Q: What does MACE-MPA-0+D3(BJ) (machine-learned potential) give for WMoSe₄ [No. 187]?
A: The conventional cell volume is 122.9 Å³ and the number of formula units Z is 1.

Q: What does PBEsol give for Fe4Mn [Fmmm]?
A: The conventional cell volume is 215.5 Å³ and the number of formula units Z is 4.

Task: estimate the r²SCAN result for ScNbRh₄ [No. 216].
Answer: conventional cell volume 379.1 Å³ and number of atoms in the cell 24

Task: estimate the PBEsol result for Ba₃Mo₂O₉ [No. 166].
Answer: conventional cell volume (hexagonal axes, 42 atoms) 577.5 Å³

Q: What does r2SCAN+D3(BJ) give for α-Bi₂SeO₅ [No. 39]?
A: The conventional cell volume is 1013 Å³ and the number of atoms in the cell is 64.

Task: estimate the MACE-MPA-0 (machine-learned potential) result for MgCd₂Y₃Au₂Ag [No. 38].
Answer: conventional cell volume (Z = 2) 419.2 Å³ and volume per atom 23.29 Å³

Task: estimate the SevenNet-0 (machine-learned potential) result for ordered InGa₀.₅Al₀.₅Se₃ [No. 146].
Answer: conventional cell volume (hexagonal axes, 30 atoms) 726.1 Å³

Q: What does LDA give for KSbO₃ [No. 148]?
A: The conventional cell volume (hexagonal axes) is 452.3 Å³ and the number of atoms in the cell is 30.

Q: What does r²SCAN give for Ba2Si [Pnma]?
A: The conventional cell volume is 463.6 Å³ and the number of formula units Z is 4.

Task: estimate the PBEsol result for Zn4Hf3SnO12 [P-1].
Answer: conventional cell volume (20 atoms) 223.3 Å³ and volume per atom 11.16 Å³

Q: What does r2SCAN+rVV10 give for Cs₂K₃TlI₆ [No. 12]?
A: The conventional cell volume (24 atoms) is 1131 Å³ and the volume per atom is 47.11 Å³.

Task: estimate the MACE-MPA-0 (machine-learned potential) result for Ti₅PtZn₂ [No. 139].
Answer: conventional cell volume 254.6 Å³ and number of formula units Z 2

Q: What does r²SCAN give for TiNb₂Mo₆ [No. 2]?
A: The conventional cell volume (9 atoms) is 144.9 Å³ and the volume per atom is 16.10 Å³.

Task: estimate the PET-OMat-S+D3(BJ) (machine-learned potential) result for In₂NAs [No. 31].
Answer: conventional cell volume 169.1 Å³, number of atoms in the cell 8 and volume per atom 21.14 Å³

Q: What does SevenNet-0 (machine-learned potential) give for Sr₂Ti₂P₂OF₂ [No. 139]?
A: The conventional cell volume (Z = 2) is 296.8 Å³.

Q: What does HSE06 give for YSe₂ [No. 2]?
A: The conventional cell volume (Z = 2) is 158.8 Å³.